Calculated properties

Al2Au3Sr (space group Cmcm) by r²SCAN => shortest Au–Al bond length 2.52 Å, shortest Sr–Au bond length 3.30 Å
CuKMnS2 (space group Cmme) by r²SCAN => shortest Cu–S bond length 2.15 Å, shortest Mn–S bond length 2.41 Å, shortest K–S bond length 3.28 Å
I6PaRb (space group C2/m) by r²SCAN+rVV10 => shortest Pa–I bond length 2.93 Å, shortest Rb–I bond length 3.69 Å
MgMnPt2 (space group I4/mmm) by r²SCAN => shortest Mg–Pt bond length 2.72 Å, shortest Mn–Pt bond length 2.72 Å